At the DFT (r2SCAN) level, rhombohedral zirconium ruthenium antimonide (Zr2Ru3Sb2) (space group R3m) shows a vibrational Helmholtz energy A_vib at 50 K of 32 meV atom⁻¹, a vibrational Helmholtz energy A_vib at 100 K of 29 meV atom⁻¹, a vibrational Helmholtz energy A_vib at 200 K of 12 meV atom⁻¹, a vibrational Helmholtz energy A_vib at 298 K of -16 meV atom⁻¹, a vibrational Helmholtz energy A_vib at 600 K of -143 meV atom⁻¹ and a vibrational Helmholtz energy A_vib at 1000 K of -372 meV atom⁻¹. According to DFT (r2SCAN), cubic cesium sodium thallium fluoride (Cs2NaTlF6) (space group Fm-3m) has a vibrational Helmholtz energy A_vib at 50 K of 32 meV atom⁻¹, a vibrational Helmholtz energy A_vib at 100 K of 27 meV atom⁻¹, a vibrational Helmholtz energy A_vib at 200 K of 6 meV atom⁻¹, a vibrational Helmholtz energy A_vib at 298 K of -25 meV atom⁻¹, a vibrational Helmholtz energy A_vib at 600 K of -165 meV atom⁻¹ and a vibrational Helmholtz energy A_vib at 1000 K of -408 meV atom⁻¹.